Simulation summary

Q: What does r2SCAN + SOC give for holes in the valence band of Pd$_{3}$P$_{2}$Se$_{6}$S$_{2}$ [P-3m1] (remark: The undoped crystal's own electrons and holes change the coefficient by 10 μV/K or more up to 10¹⁸ per cm³ at 900 K, and the second set's often at heavier doping and lower temperature too. Those values hang on the gap, and on giving electrons and holes the same relaxation time. r2SCAN usually makes a gap too narrow. HSE06 gives these bands a gap of 2.07 eV)?
A: The Seebeck coefficient α for a doping density of 1e+18/cm³ at 300 K is 560 μV K⁻¹, the Seebeck coefficient α for a doping density of 1e+19/cm³ at 300 K is 364 μV K⁻¹, the Seebeck coefficient α for a doping density of 1e+20/cm³ at 300 K is 184 μV K⁻¹ and the Seebeck coefficient α for a doping density of 1e+21/cm³ at 300 K is 85 μV K⁻¹.

Q: What does HSE06 + SOC give for holes in the valence band of MgSeO$_{4}$ [Cmcm]?
A: The Seebeck coefficient α for a doping density of 1e+18/cm³ at 300 K is 653 μV K⁻¹, the Seebeck coefficient α for a doping density of 1e+19/cm³ at 300 K is 456 μV K⁻¹, the Seebeck coefficient α for a doping density of 1e+20/cm³ at 300 K is 266 μV K⁻¹ and the Seebeck coefficient α for a doping density of 1e+21/cm³ at 300 K is 129 μV K⁻¹.

Task: estimate the HSE result for holes in the valence band of cesium terbium sulfide (CsTbS$_{2}$) [R-3m].
Answer: Seebeck coefficient α for a doping density of 1e+18/cm³ at 300 K 570 μV K⁻¹, Seebeck coefficient α for a doping density of 1e+19/cm³ at 300 K 373 μV K⁻¹, Seebeck coefficient α for a doping density of 1e+20/cm³ at 300 K 187 μV K⁻¹ and Seebeck coefficient α for a doping density of 1e+21/cm³ at 300 K 67 μV K⁻¹

Task: estimate the r2SCAN + SOC result for electron carriers in platinum nickel germanide (Pt$_{2}$NiGe) [Fmmm] (remark: The undoped crystal's own electrons and holes change the coefficient by 10 μV/K or more up to 10²¹ per cm³ at 300 K, up to 10²¹ at 600 K and up to 10²¹ at 900 K, and the second set's often at heavier doping and lower temperature too. Those values, of which some even have their sign reversed, hang on the overlap, and on giving electrons and holes the same relaxation time. HSE06 gives these bands no gap).
Answer: Seebeck coefficient α for a doping density of 1e+18/cm³ at 300 K 24 μV K⁻¹, Seebeck coefficient α for a doping density of 1e+19/cm³ at 300 K 23 μV K⁻¹, Seebeck coefficient α for a doping density of 1e+20/cm³ at 300 K 18 μV K⁻¹ and Seebeck coefficient α for a doping density of 1e+21/cm³ at 300 K -21 μV K⁻¹

Q: What does r2SCAN + SOC give for holes in the valence band of NaGe$_{3}$P$_{3}$ [Pmc2$_{1}$]?
A: The Seebeck coefficient α for a doping density of 1e+18/cm³ at 300 K is 592 μV K⁻¹, the Seebeck coefficient α for a doping density of 1e+19/cm³ at 300 K is 395 μV K⁻¹, the Seebeck coefficient α for a doping density of 1e+20/cm³ at 300 K is 204 μV K⁻¹ and the Seebeck coefficient α for a doping density of 1e+21/cm³ at 300 K is 52 μV K⁻¹.

Q: What does r2SCAN + SOC give for electron carriers in aluminum tin selenide (AlSnSe$_{2}$) [I4/mcm] (remark: The undoped crystal's own electrons and holes change the coefficient by 10 μV/K or more up to 10²¹ per cm³ at 300 K, up to 10²¹ at 600 K and up to 10²¹ at 900 K, and the second set's often at heavier doping and lower temperature too. Those values hang on the overlap, and on giving electrons and holes the same relaxation time. r2SCAN can close a real gap. HSE06 gives these bands no gap)?
A: The Seebeck coefficient α for a doping density of 1e+18/cm³ at 300 K is -5 μV K⁻¹, the Seebeck coefficient α for a doping density of 1e+19/cm³ at 300 K is -5 μV K⁻¹, the Seebeck coefficient α for a doping density of 1e+20/cm³ at 300 K is -5 μV K⁻¹ and the Seebeck coefficient α for a doping density of 1e+21/cm³ at 300 K is -2 μV K⁻¹.

Q: What does HSE06 + SOC give for electron carriers in N$_{2}$H$_{8}$NaInF$_{6}$ [Fm-3m]?
A: The Seebeck coefficient α for a doping density of 1e+18/cm³ at 300 K is -417 μV K⁻¹, the Seebeck coefficient α for a doping density of 1e+19/cm³ at 300 K is -225 μV K⁻¹ and the Seebeck coefficient α for a doping density of 1e+20/cm³ at 300 K is -75 μV K⁻¹.

Task: estimate the HSE06 + SOC result for holes in the valence band of cesium magnesium hydride (Cs$_{2}$MgH$_{4}$) [I4/mmm].
Answer: Seebeck coefficient α for a doping density of 1e+18/cm³ at 300 K 657 μV K⁻¹, Seebeck coefficient α for a doping density of 1e+19/cm³ at 300 K 459 μV K⁻¹, Seebeck coefficient α for a doping density of 1e+20/cm³ at 300 K 266 μV K⁻¹ and Seebeck coefficient α for a doping density of 1e+21/cm³ at 300 K 102 μV K⁻¹